Calculated properties

r2SCAN+U+rVV10 predicts that Br<sub>4</sub>F<sub>2</sub>Rb<sub>2</sub>W in C2/m has a number of electrons in occupied 2p states per F atom of 5.6 and a barycentre of the filled part of the F 2p band referenced to the valence band edge E<sub>v</sub> of -4.90 eV.
r2SCAN gives Au<sub>11</sub>CaSi in C2/m a number of electrons in occupied 5d states per Au atom of 9.7, an occupied Au 5d band centre relative to E<sub>F</sub> of -4.56 eV, a number of electrons in occupied 3p states per Si atom of 3.1 and an occupied Si 3p band centre relative to E<sub>F</sub> of -4.70 eV.
r2SCAN gives In<sub>2</sub>MgPt<sub>2</sub> in Pmmn a number of electrons in occupied 5d states per Pt atom of 9.2, an occupied Pt 5d band centre relative to E<sub>F</sub> of -3.39 eV, a number of electrons in occupied 5s states per In atom of 1.2, an occupied In 5s band centre relative to E<sub>F</sub> of -6.09 eV, a number of electrons in occupied 5p states per In atom of 2.2 and an occupied In 5p band centre relative to E<sub>F</sub> of -3.56 eV.
r2SCAN predicts that Ni<sub>2</sub>PdPtTe<sub>6</sub> in R3 has a number of electrons in occupied 5s states per Te atom of 1.9, an occupied Te 5s band centre relative to E<sub>F</sub> of -11.82 eV, a number of electrons in occupied 5p states per Te atom of 4.2 and an occupied Te 5p band centre relative to E<sub>F</sub> of -3.62 eV.
r2SCAN predicts that platinum dinitride (PtN<sub>2</sub>) in Pa-3 has a number of electrons in occupied 5d states per Pt atom of 7.9, a barycentre of the filled part of the Pt 5d band referenced to the valence band edge E<sub>v</sub> of -4.12 eV, a number of electrons in occupied 2p states per N atom of 3.6 and a barycentre of the filled part of the N 2p band referenced to the valence band edge E<sub>v</sub> of -5.61 eV.
r2SCAN+U gives Cu<sub>2</sub>LiO<sub>2</sub> in Pnma a number of electrons in occupied 3d states per Cu atom of 9.5, a barycentre of the filled part of the Cu 3d band referenced to the valence band edge E<sub>v</sub> of -3.52 eV, a number of electrons in occupied 2p states per O atom of 5.2 and a barycentre of the filled part of the O 2p band referenced to the valence band edge E<sub>v</sub> of -3.78 eV.
r2SCAN gives AlO<sub>12</sub>Rb<sub>2</sub>Te<sub>3</sub> in R-3m a number of electrons in occupied 5p states per Te atom of 1.3, an occupied Te 5p band centre relative to E<sub>F</sub> of -5.82 eV, a number of electrons in occupied 2p states per O atom of 5.0 and an occupied O 2p band centre relative to E<sub>F</sub> of -2.51 eV.
r2SCAN gives PtRhVW in Pmmm a number of electrons in occupied 5d states per Pt atom of 8.7 and an occupied Pt 5d band centre relative to E<sub>F</sub> of -4.56 eV.